DFT results

Crystal  Symmetry  Method  Average volume per atom [Å^3/atom]
Tl3Pb  P63/mmc  DFT (r2SCAN)  30.5